Calculated properties

| Formula | Symmetry | Theory | Result |
|---|---|---|---|
| Cu4Pd2Ti | C2/m | DFT (r2SCAN) | conventional cell volume (Z = 2) 183.7 Å³ |
| RhAgS2 | R-3m | SevenNet-l3i5 (machine-learned potential) | conventional cell volume (hexagonal axes, 12 atoms) 240.1 Å³; volume per atom 20.01 Å³ |